DFT results

Task: estimate the r2SCAN result for vacancy-ordered double perovskite Rb2PtCl6.
Answer: wavenumber of the lowest-lying optical phonon at the Brillouin zone centre (negative if imaginary) 52.23 cm⁻¹

Q: What does MACE-MPA-0 (machine-learned potential) give for Ca3Hg2Ga (P4/mmm) (on the lattice of Ca3Ag2Ga)?
A: The wavenumber of the lowest-lying optical phonon at the Brillouin zone centre (negative if imaginary) is 44.70 cm⁻¹.